compound; space group; case; theory; result
CsAgPuSe3; Cmcm; -; r²SCAN+rVV10; "hull distance 0.0 meV/atom; cohesive energy Ec 3.96 eV atom⁻¹; crystallographic density Dx 6.69 g/cm³; SOC-corrected formation energy -1.342 eV atom⁻¹"
trigonal Ba3CeNi2O8 (barium cerium nickel oxide); #164; -; r²SCAN+U; magnetization M 0.00 μB per atom
trigonal Ag-Au-Ga compound Ag7Au3Ga; #156; -; DFT-r2SCAN; "G 24.8 GPa; Young's modulus E 68.7 GPa; Poisson ratio (ν) 0.39; crystallographic density Dx 11.8 g/cm³; bulk modulus (K) 102 GPa; A^U 1.3"
tetragonal La-Mg-Au-Ga compound La2MgAu3Ga4; #115; -; DFT-r2SCAN; "intraband plasma frequency 4.76 eV; r.m.s. Fermi speed 6.48 ×10⁵ m/s; resistivity–mean free path product (ρλ) 14.7 ×10⁻¹⁶ Ω m²; minimum plasma energy ħω_p 3.99 eV; ωp,max 5.11 eV; resistivity scaling figure of merit ρλ for the best axis 12.9 ×10⁻¹⁶ Ω m²"
MgCd4Se5; R3m; -; r²SCAN+D3(BJ)-ATM; formation enthalpy -0.88 eV atom⁻¹
Sr5P8; C2/m; interstitial H, in the growth that favours it most; r²SCAN+rVV10 with HSE06 band edges; "charge-state +1 formation energy (EF at the VB maximum) 0.12 eV; charge-state -1 formation energy (EF at the VB maximum) 2.49 eV"
tetragonal Ba-Fe-Sn compound BaFeSn3; #107; -; DFT-r2SCAN; volume 27.1 Å^3/atom
tetragonal Ti-Au-Zn compound TiAu3Zn2; #123; (110) face, 6.5-Å-thick slab; DFT-PBEsol; computed E_gap 0.00 eV